Calculated properties

Q: What does DFT (PBEsol) give for Fe3Pt2Ni3 (space group P4mm)?
A: The unit cell volume (8 atoms) is 96.45 Å³.

Q: What does vdW-DF-cx give for PbGe3S4 (space group Pm)?
A: The unit cell volume (Z = 1) is 170.8 Å³ and the volume per atom is 21.35 Å³.